Simulation summary

- InGaN (In fraction 0.125)/In$_{0.25}$Al$_{0.4375}$Ga$_{0.3125}$N heterostructure, pseudomorphic on In$_{0.125}$Ga$_{0.875}$N(0001): HSE06 + spin-orbit coupling theoretical energy gap of the first layer 2.689 eV, theoretical energy gap of the second layer 2.896 eV